DFT results

| formula | space group | method | calculated energy gap (T = 300 K) [eV] |
|---|---|---|---|
| GeS4Zn2 | I-42m, #121 | HSE06's gap, shifted by Allen-Heine-Cardona theory (PBEsol) and a learned potential's expansion (of a structure that only it relaxed) | 3.32 |